First-principles data

Hf$_3$Al$_3$C$_5$ (space group P6$_3$/mmc, #194); r2SCAN+SOC; conventional cell volume (Z = 2) 260.9 Å³